DFT results

* Al3Ga3As2Sb4 [C222]: SevenNet-l3i5 (machine-learned potential) unit cell volume 540.1 Å³, number of atoms in the cell 24, volume per atom 22.51 Å³